Mg2SiO4 (I-42d)
functional: HSE06
electronic contribution to the dielectric constant: 2.61
optical index n: 1.62
Δn: 0.011
R (below Eg): 0.055
electronic dipole polarizability: 6.46 Å³ per formula unit
experiment: Mg2SiO4 (forsterite, Pnma): size of the birefringence 0.035 (at 589 nm); Mg2SiO4 (olivine): refractive index 1.651 (at 589 nm, mean index)

NiGaCr4S8 (F-43m)
functional: r2SCAN and PBEsol+U
electronic contribution to the dielectric constant: 10.7
ε_ionic: 2.04
optical index n: 3.27
Δn: 0.000
R (below Eg): 0.283
electronic dipole polarizability: 44.1 Å³ per formula unit

LaCu3Co4O12 (Im-3)
functional: r2SCAN+U
electronic contribution to the dielectric constant: 9.54
ε_ionic: 4.16
optical index n: 3.09
Δn: 0.000
R (below Eg): 0.261
electronic dipole polarizability: 32.3 Å³ per formula unit

LaPd2F8 (C2/m)
functional: HSE06
electronic contribution to the dielectric constant: 3.11
optical index n: 1.76
Δn: 0.220
R (below Eg): 0.076
electronic dipole polarizability: 16.1 Å³ per formula unit

BaSi2O5 (Pnma)
functional: HSE06
electronic contribution to the dielectric constant: 2.56
optical index n: 1.60
Δn: 0.026
R (below Eg): 0.053
electronic dipole polarizability: 9.87 Å³ per formula unit
experiment: refractive index 1.617 (sanbornite (β, orthorhombic), at 589 nm, single value for biaxial crystal)

TlIn3F10 (Pmma)
functional: r2SCAN
remark: has imaginary modes
electronic contribution to the dielectric constant: 2.55
optical index n: 1.60
Δn: 0.005
R (below Eg): 0.053
electronic dipole polarizability: 16.8 Å³ per formula unit
highest longitudinal-optic (LO) polar mode frequency: 587 cm^-1

SiSe (Cmc21)
functional: r2SCAN
electronic contribution to the dielectric constant: 7.59

PdSb2F12 (P-1)
functional: r2SCAN and r2SCAN+rVV10
electronic contribution to the dielectric constant: 2.53
ε_ionic: 1.99
optical index n: 1.59
Δn: 0.137
R (below Eg): 0.052
electronic dipole polarizability: 16.5 Å³ per formula unit

DySBr (Pmmn)
functional: HSE06
electronic contribution to the dielectric constant: 4.23
optical index n: 2.06
Δn: 0.229
R (below Eg): 0.120
electronic dipole polarizability: 10.7 Å³ per formula unit

CaZr2IrO8 (Cmmm)
functional: HSE06
electronic contribution to the dielectric constant: 6.14
optical index n: 2.48
Δn: 0.295
R (below Eg): 0.181
electronic dipole polarizability: 23.1 Å³ per formula unit

Sr3W2O9 (C2/c)
functional: r2SCAN
electronic contribution to the dielectric constant: 4.30
ε_ionic: 41.7
optical index n: 2.07
Δn: 0.120
R (below Eg): 0.122
electronic dipole polarizability: 22.7 Å³ per formula unit

Ba2Ni(OH)6 (P21/c)
functional: HSE06
electronic contribution to the dielectric constant: 3.01
optical index n: 1.73
Δn: 0.012
R (below Eg): 0.072
electronic dipole polarizability: 15.2 Å³ per formula unit

HgCd3S4 (Pmn21)
functional: r2SCAN and r2SCAN+rVV10
electronic contribution to the dielectric constant: 6.06
ε_ionic: 4.59
optical index n: 2.46
Δn: 0.015
R (below Eg): 0.178
electronic dipole polarizability: 30.2 Å³ per formula unit

K4PbO4 (P-1)
functional: HSE06
electronic contribution to the dielectric constant: 2.78
optical index n: 1.67
Δn: 0.036
R (below Eg): 0.062
electronic dipole polarizability: 16.6 Å³ per formula unit

FeAl(BO3)2 (R-3)
functional: r2SCAN+U and HSE06
electronic contribution to the dielectric constant: 3.64
ε_ionic: 6.97
optical index n: 1.91
Δn: 0.089
R (below Eg): 0.098
electronic dipole polarizability: 9.46 Å³ per formula unit

Na2ZnSiO4 (Pc)
functional: r2SCAN
electronic contribution to the dielectric constant: 2.63
lowest Γ-point optical vibrational wavenumber: 100 cm^-1
maximum zone-center phonon frequency with LO-TO splitting: 988 cm^-1
average frequency of the IR-active modes: 289 cm^-1

Ba2ZnAs2 (Ibam)
functional: r2SCAN and r2SCAN+rVV10
electronic contribution to the dielectric constant: 9.04
ε_ionic: 10.8
optical index n: 3.01
Δn: 0.333
R (below Eg): 0.251
electronic dipole polarizability: 26.3 Å³ per formula unit

Ni3O4 (Cmmm)
functional: PBEsol+U
electronic contribution to the dielectric constant: 6.66
ε_ionic: 3.62
optical index n: 2.58
Δn: 0.629
R (below Eg): 0.195
electronic dipole polarizability: 10.9 Å³ per formula unit

Pb5Zr4TiO15 (Cm)
functional: HSE06
electronic contribution to the dielectric constant: 5.20
optical index n: 2.28
Δn: 0.071
R (below Eg): 0.152
electronic dipole polarizability: 50.0 Å³ per formula unit

Zn3ScAlO6 (R3m)
functional: HSE06
electronic contribution to the dielectric constant: 3.54
optical index n: 1.88
Δn: 0.028
R (below Eg): 0.094
electronic dipole polarizability: 13.4 Å³ per formula unit

CdZnSi2As4 (I-4)
functional: r2SCAN
electronic contribution to the dielectric constant: 11.3
ε_ionic: 2.05
optical index n: 3.36
Δn: 0.016
R (below Eg): 0.293
electronic dipole polarizability: 33.6 Å³ per formula unit

La2MgMnO6 (R-3)
functional: r2SCAN+U and HSE06
electronic contribution to the dielectric constant: 4.82
ε_ionic: 20.8
optical index n: 2.20
Δn: 0.036
R (below Eg): 0.140
electronic dipole polarizability: 15.6 Å³ per formula unit

scheelite CaWO4
functional: HSE06
electronic contribution to the dielectric constant: 3.45
optical index n: 1.86
Δn: 0.012
R (below Eg): 0.090
electronic dipole polarizability: 8.37 Å³ per formula unit
experiment: electronic permittivity 3.75 (scheelite, along c), refractive index 1.92 (scheelite, at 589 nm, mean index), size of the birefringence 0.017 (scheelite, at 589 nm)

Al2AsP (P-4m2)
functional: HSE06
electronic contribution to the dielectric constant: 7.68
optical index n: 2.77
Δn: 0.003
R (below Eg): 0.221
electronic dipole polarizability: 14.3 Å³ per formula unit

RuSeS (P213)
functional: HSE06
electronic contribution to the dielectric constant: 12.6
optical index n: 3.56
Δn: 0.000
R (below Eg): 0.315
electronic dipole polarizability: 9.28 Å³ per formula unit

BaTb2NiO5 (Immm)
functional: HSE06
electronic contribution to the dielectric constant: 4.15
optical index n: 2.04
Δn: 0.037
R (below Eg): 0.117
electronic dipole polarizability: 15.2 Å³ per formula unit

MgCdTe2 (P3m1)
functional: HSE06
electronic contribution to the dielectric constant: 5.87
optical index n: 2.42
Δn: 0.005
R (below Eg): 0.173
electronic dipole polarizability: 20.1 Å³ per formula unit

Mg14FeCrO16 (Pmmm)
functional: r2SCAN+U and HSE06
electronic contribution to the dielectric constant: 3.21
ε_ionic: 7.29
optical index n: 1.79
Δn: 0.011
R (below Eg): 0.081
electronic dipole polarizability: 30.7 Å³ per formula unit

K2WCl6 (C2/m)
functional: r2SCAN+U+rVV10 and HSE06
electronic contribution to the dielectric constant: 3.07
ε_ionic: 3.39
optical index n: 1.75
Δn: 0.027
R (below Eg): 0.075
electronic dipole polarizability: 22.9 Å³ per formula unit

Ca3CuIrO6 (C2/c)
functional: HSE06
electronic contribution to the dielectric constant: 4.48
optical index n: 2.12
Δn: 0.230
R (below Eg): 0.128
electronic dipole polarizability: 17.3 Å³ per formula unit

LiCa3SbO6 (R-3c)
functional: HSE06
electronic contribution to the dielectric constant: 3.28
optical index n: 1.81
Δn: 0.015
R (below Eg): 0.083
electronic dipole polarizability: 14.2 Å³ per formula unit

SrCu2F8 (I422)
functional: HSE06
electronic contribution to the dielectric constant: 2.33
optical index n: 1.53
Δn: 0.075
R (below Eg): 0.043
electronic dipole polarizability: 11.8 Å³ per formula unit